1. NaP2N3H2 [P31m]: HSE06 unit cell volume (Z = 1) 109.0 Å³
2. SiO2 (silica) [P3_121]: rigid-ion Morse (force field) unit cell volume 114.1 Å³, number of atoms in the cell 9
3. RbSn16Si3Sb3 [R3m]: r2SCAN cell volume V (hexagonal axes) 2408 Å³, number of atoms in the cell 69, volume per atom 34.90 Å³
4. Na2Pb(CO3)2 [R-3]: r2SCAN unit cell volume (hexagonal axes) 428.7 Å³, number of formula units Z 3, volume per atom 12.99 Å³
5. Ti3Pt2CoAl3 [P-62m]: LDA cell volume (9 atoms) 130.4 Å³
6. Co2NiCu [P2/m]: EAM (force field) cell volume V (4 atoms) 44.93 Å³
7. HgSi2H6 [P2_1/c]: r2SCAN+D4 cell volume V 260.3 Å³, number of atoms in the cell 18, volume per atom 14.46 Å³
8. LaIrSiC [P4/nmm]: LDA volume of the unit cell (8 atoms) 133.9 Å³